compound & symmetry & theory & maximum magnetic moment on an individual atom [Bohr magnetons] & J$_{s}$ [T] & spin polarization ratio at the Fermi energy (absolute value) [%] & energetic preference for ferromagnetism over the lowest-lying alternative ordering [meV per magnetic atom] \\
\hline
CrTiN$_{2}$ & R$\bar{3}$m & DFT-r2SCAN & 2.23 & 0.65 & 81 & 132 \\